DFT results

At the DFT (PBEsol) level, Nb<sub>4</sub>FeRu<sub>3</sub>Sb<sub>4</sub> (P-43m) shows a conventional cell volume (12 atoms) of 223.4 Å³.
According to DFT (PBE), HgZnSe<sub>2</sub> (P3m1) has a unit cell volume of 109.2 Å³ and a number of atoms in the cell of 4.
At the DFT (PBE) level, IrAl (P3m1) shows a unit cell volume (8 atoms) of 117.0 Å³ and a volume per atom of 14.63 Å³.
According to PET-OMat-S (machine-learned potential), CaAgZnSi<sub>2</sub> (I-4m2) has a cell volume V (10 atoms) of 187.5 Å³.
At the PET-OMAD-S (machine-learned potential) level, LiCaBN<sub>2</sub> (I-4m2) shows a volume of the unit cell of 159.1 Å³ and a number of atoms in the cell of 10.
At the DFT (PBEsol) level, CdHgBe<sub>2</sub>S<sub>4</sub> (P3m1) shows a conventional cell volume of 153.6 Å³ and a number of formula units Z of 1.
At the r2SCAN meta-GGA level, Sm3GaS6 (Cmc21) shows a unit cell volume (Z = 4) of 964.0 Å³.
At the PET-OMAD-S (machine-learned potential) level, Ca<sub>4</sub>In<sub>4</sub>SbAs<sub>3</sub> (R3m) shows a conventional cell volume (hexagonal axes) of 992.7 Å³, a number of formula units Z of 3 and a volume per atom of 27.57 Å³.